| Compound | Symmetry | Functional | Y 4d electron count per atom (filled states) | Yttrium 4d band centre (filled states only, Fermi level at zero) [eV] | In 5s electron count per atom (filled states) | Indium 5s band centre (filled states only, Fermi level at zero) [eV] | In 5p electron count per atom (filled states) | Indium 5p band centre (filled states only, Fermi level at zero) [eV] |
|---|---|---|---|---|---|---|---|---|
| Y5MgIn3 | P63/mcm | DFT (r2SCAN) | 2.1 | -1.50 | 1.2 | -5.68 | 2.6 | -1.66 |